Calculated properties

We ran r2SCAN on orthorhombic PtScSi2 (space group Cmcm) and found that its formation energy relative to the convex hull is 50 meV per atom, its atomization energy per atom is 5.67 eV atom⁻¹, its density of states at the Fermi energy is 0.35 per eV per atom, its band value of the electronic specific heat coefficient is 3.32 mJ/(mol K²), its crystal density is 7.42 g/cm³ and its formation energy E_f calculated with spin–orbit coupling (SOC) is -0.901 eV atom⁻¹.
When monoclinic Ga3Ti2Zr4N3 (space group C2/c) is calculated with r2SCAN, the formation energy relative to the convex hull is 64 meV per atom, the atomization energy per atom is 5.86 eV atom⁻¹, the density of states at the Fermi energy is 0.38 per eV per atom, the band value of the electronic specific heat coefficient is 10.7 mJ/(mol K²) and the crystal density is 6.59 g/cm³.
When tetragonal NiZr4Si (space group I422) is calculated with r2SCAN, the formation energy relative to the convex hull is 42 meV per atom, the atomization energy per atom is 5.87 eV atom⁻¹, the density of states at the Fermi energy is 0.98 per eV per atom, the band value of the electronic specific heat coefficient is 13.80 mJ/(mol K²) and the crystal density is 6.61 g/cm³.
When rhombohedral ordered ScHf0.75Zr0.25N2 (space group R-3m) is calculated with r2SCAN, the formation energy relative to the convex hull is 9 meV per atom, the atomization energy per atom is 7.06 eV atom⁻¹, the density of states at the Fermi energy is 0.23 per eV per atom, the band value of the electronic specific heat coefficient is 2.12 mJ/(mol K²), the crystal density is 8.27 g/cm³ and the formation energy E_f calculated with spin–orbit coupling (SOC) is -2.105 eV atom⁻¹.
We ran r²SCAN+rVV10 on SrLa2Se3 (space group P-3m1) and found that its formation energy relative to the convex hull is 18 meV per atom, its atomization energy per atom is 5.38 eV atom⁻¹, its density of states at the Fermi energy is 0.39 per eV per atom, its band value of the electronic specific heat coefficient is 5.46 mJ/(mol K²) and its crystal density is 5.79 g/cm³.
We ran r²SCAN+rVV10 on monoclinic Bi2In6Ca (space group C2/m) and found that its formation energy relative to the convex hull is 65 meV per atom, its atomization energy per atom is 2.74 eV atom⁻¹, its density of states at the Fermi energy is 0.37 per eV per atom, its band value of the electronic specific heat coefficient is 7.92 mJ/(mol K²), its crystal density is 7.41 g/cm³ and its formation energy E_f calculated with spin–orbit coupling (SOC) is -0.168 eV atom⁻¹.
We ran r2SCAN on orthorhombic Sn2Ag5Ca (space group Immm) and found that its formation energy relative to the convex hull is 99 meV per atom, its atomization energy per atom is 2.98 eV atom⁻¹, its density of states at the Fermi energy is 0.37 per eV per atom, its band value of the electronic specific heat coefficient is 6.88 mJ/(mol K²), its crystal density is 7.64 g/cm³ and its formation energy E_f calculated with spin–orbit coupling (SOC) is -0.113 eV atom⁻¹.
We ran r2SCAN on tetragonal UBiCaO2 (space group I4mm) and found that its formation energy relative to the convex hull is 4 meV per atom, its atomization energy per atom is 5.69 eV atom⁻¹, its density of states at the Fermi energy is 0.22 per eV per atom, its band value of the electronic specific heat coefficient is 2.60 mJ/(mol K²), its crystal density is 8.33 g/cm³ and its formation energy E_f calculated with spin–orbit coupling (SOC) is -2.605 eV atom⁻¹.
We ran r2SCAN on tetragonal InCu2La5 (space group I4/mcm) and found that its formation energy relative to the convex hull is 33 meV per atom, its atomization energy per atom is 3.97 eV atom⁻¹, its density of states at the Fermi energy is 1.05 per eV per atom, its band value of the electronic specific heat coefficient is 19.76 mJ/(mol K²) and its crystal density is 6.57 g/cm³.
We ran r2SCAN on Rh2PtSn4 (space group C2/m) and found that its formation energy relative to the convex hull is 62 meV per atom, its atomization energy per atom is 4.66 eV atom⁻¹, its density of states at the Fermi energy is 0.33 per eV per atom, its band value of the electronic specific heat coefficient is 5.46 mJ/(mol K²), its crystal density is 10.18 g/cm³ and its formation energy E_f calculated with spin–orbit coupling (SOC) is -0.421 eV atom⁻¹.
When orthorhombic CoGd5Sb2 (space group Pnma) is calculated with r²SCAN+rVV10, the formation energy relative to the convex hull is 0.0 meV per atom, the atomization energy per atom is 4.81 eV atom⁻¹, the density of states at the Fermi energy is 0.51 per eV per atom, the band value of the electronic specific heat coefficient is 9.52 mJ/(mol K²), the crystal density is 8.39 g/cm³ and the formation energy E_f calculated with spin–orbit coupling (SOC) is -0.806 eV atom⁻¹.
When tetragonal AlPd5Mg4 (space group P4/mmm) is calculated with r2SCAN, the formation energy relative to the convex hull is 2 meV per atom, the atomization energy per atom is 3.86 eV atom⁻¹, the density of states at the Fermi energy is 0.31 per eV per atom, the band value of the electronic specific heat coefficient is 7.3 mJ/(mol K²) and the crystal density is 7.07 g/cm³.